Crystal  Symmetry  Functional  Result
BaCaCu4O4  I-4m2  PBEsol  unit cell volume (20 atoms) 295.9 Å³
ZrVMo  P3m1  r2SCAN+rVV10  unit cell volume 50.72 Å³; number of atoms in the cell 3
LiW$_3$O$_8$  P$\bar{1}$  r2SCAN  unit cell volume (24 atoms) 265.4 Å³
GaAlBAs$_2$P  P1  r2SCAN  unit cell volume 225.2 Å³; number of atoms in the cell 12
HfAgGe  I4/mmm  r2SCAN  unit cell volume (Z = 4) 216.7 Å³
VMnFe14  Cmmm  r2SCAN  unit cell volume 382.4 Å³; number of formula units Z 2; volume per atom 11.95 Å³
RhPtRuAl$_3$  P4mm  PET-OMat-S (machine-learned potential)  unit cell volume 83.16 Å³; number of atoms in the cell 6
Lu$_4$Ni$_{13}$C$_4$  Cmmm  r2SCAN  unit cell volume (42 atoms) 517.4 Å³; volume per atom 12.32 Å³
Ti$_2$MoAu  P4/mmm  OFR2  unit cell volume (4 atoms) 63.94 Å³
AuBiAs  P3m1  PBEsol  unit cell volume (3 atoms) 69.29 Å³
HfCoGa$_5$  P4/mmm  r2SCAN  unit cell volume (7 atoms) 109.6 Å³; volume per atom 15.66 Å³
GaAlNAs  Pm  PBE  unit cell volume 132.5 Å³; number of atoms in the cell 8; volume per atom 16.57 Å³